Simulation summary

We ran MACE-MPA-0 (machine-learned potential) on Na10In2Se3S5 (P1) and found that its unit cell volume (20 atoms) is 507.5 Å³. When Fe6GaPt (P4/mmm, #123) is calculated with r²SCAN, the unit cell volume is 101.4 Å³ and the number of atoms in the cell is 8. When RhH3 (R-3c) is calculated with r²SCAN, the unit cell volume (hexagonal axes) is 163.9 Å³, the number of formula units Z is 6 and the volume per atom is 6.830 Å³. We ran PBE on GdScSi2 (Amm2, #38) and found that its unit cell volume is 162.7 Å³, its number of formula units Z is 2 and its volume per atom is 20.33 Å³. When Ge3N4 (I-43d) is calculated with LDA, the unit cell volume (28 atoms) is 312.3 Å³. We ran vdW-DF-cx on rock-salt AsTm and found that its unit cell volume (8 atoms) is 182.4 Å³ and its volume per atom is 22.80 Å³. We ran r²SCAN on HfGe3O8 (Cc) and found that its unit cell volume is 475.9 Å³ and its number of atoms in the cell is 48. We ran PBEsol on AsCaSY (P4/mmm, #123) and found that its unit cell volume is 92.49 Å³ and its number of atoms in the cell is 4. When MoN4Ta4W3 (I4mm, #107) is calculated with PET-OMat-S (machine-learned potential), the unit cell volume (24 atoms) is 303.1 Å³. When C4Nb2SiTi (P3m1, #156) is calculated with r²SCAN, the unit cell volume (8 atoms) is 103.8 Å³ and the volume per atom is 12.98 Å³. We ran r2SCAN+D3(BJ)-ATM on AlCaGaMg5 (C2/c, #15) and found that its unit cell volume is 736.9 Å³ and its number of atoms in the cell is 32. When Hg3S5Zn2 (R3m, #160) is calculated with optPBE-vdW, the unit cell volume (hexagonal axes) is 734.3 Å³ and the number of atoms in the cell is 30.